DFT-r2SCAN predicts that monoclinic Zr₃Hf₂Ge₄ (P2₁/c) has a magnetic moment of 0.00 μB per formula unit.
r²SCAN+rVV10 gives rhombohedral HoNaSe₂ (R3̄m) (remark: 4f moments left out) a magnetic moment per formula unit of 0.00 μB.